| Compound | Space group | Functional | Result |
|---|---|---|---|
| gadolinium yttrium copper oxide GdYCuO4 | #63 | PBEsol | unit cell volume (28 atoms) 344.0 Å³ |
| dimagnesium silicate (Mg2SiO4) | #227 | rigid-ion Morse (force field) | unit cell volume (56 atoms) 542.0 Å³ |
| Nb2Cu | I4/mcm | optB88-vdW | unit cell volume (Z = 4) 194.1 Å³ |
| LiNi2As2 | I4/mmm | r2SCAN | unit cell volume (Z = 2) 151.6 Å³ |
| Na6CaSeS3 | P63mc | r2SCAN | unit cell volume (Z = 2) 543.8 Å³; volume per atom 24.72 Å³ |
| MnP-type molybdenum monoarsenide | #62 | PBEsol | unit cell volume (8 atoms) 126.8 Å³ |
| Na4SrS2F2 | P4/mmm | PBE+D4 | unit cell volume (Z = 1) 245.5 Å³ |
| Bi5Ti2O12 | C2/m | r2SCAN | unit cell volume (Z = 2) 534.3 Å³; volume per atom 14.06 Å³ |
| Co5Pd | P-3m1 | N12 | unit cell volume (6 atoms) 67.85 Å³; volume per atom 11.31 Å³ |
| antimonic oxide (Sb2O5) | #15 | MACE-MPA-0 (machine-learned potential) | unit cell volume 335.1 Å³; number of atoms in the cell 28; volume per atom 11.97 Å³ |
| C2H6N3O4PS | #9 | r2SCAN+rVV10 | unit cell volume 708.6 Å³; number of atoms in the cell 68 |
| intermetallic FeCo3Pt4Ni6 | #6 | EAM (force field) | unit cell volume (Z = 1) 168.3 Å³ |